[MACE-MPA-0 (machine-learned potential)] CoNiGeSi (P21): conventional cell volume (Z = 2) = 93.91 Å³, volume per atom = 11.74 Å³
[r2SCAN] Pt5Ge2 (C2/c, no. 15): conventional cell volume (Z = 4) = 454.2 Å³, volume per atom = 16.22 Å³
[PBE+rVV10L] MoSTe (R3m): conventional cell volume (hexagonal axes) = 192.8 Å³, number of atoms in the cell = 9, volume per atom = 21.42 Å³
[MACE-MPA-0 (machine-learned potential)] NbNiAs (P-62m, no. 189): conventional cell volume = 129.2 Å³, number of atoms in the cell = 9